Computed values

At the GGA-PBEsol level, V4ZnGeC2 (11-20) in P-6m2 (7.3 Å slab) shows a DOS within ~0.2 eV of E_F of 0.866 states/eV per atom.